Cu₂CdO₄ (I4₁/a, tetragonal)
functional: AMSET without the carriers' screening of phonons (r²SCAN's bands fitted to HSE06's, with spin-orbit coupling)
μ_e (AMSET, 900 K): 6 cm²/Vs
peak n-type thermoelectric power factor S²σ at 900 K from AMSET: 14.1 μW/(cm K²)
AMSET thermopower at n = 10¹⁹ cm⁻³ and T = 900 K: -508 μV K⁻¹
ZT at optimal n-type doping (T = 900 K, assumed κ_L): 0.85
μ_e (AMSET, 900 K, second-best axis): 8 cm²/Vs
Fröhlich scattering rate for electrons in the pristine material at 900 K: 166.0 per ps

HgZnSeS (R3m, rhombohedral)
functional: AMSET without the carriers' screening of phonons (r²SCAN's bands fitted to HSE06's, with spin-orbit coupling)
μ_e (AMSET, 900 K): 90 cm²/Vs
peak n-type thermoelectric power factor S²σ at 900 K from AMSET: 4.2 μW/(cm K²)
AMSET thermopower at n = 10¹⁹ cm⁻³ and T = 900 K: -180 μV K⁻¹
ZT at optimal n-type doping (T = 900 K, assumed κ_L): 0.30
μ_e (AMSET, 900 K, second-best axis): 90 cm²/Vs
Fröhlich scattering rate for electrons in the pristine material at 900 K: 134.5 per ps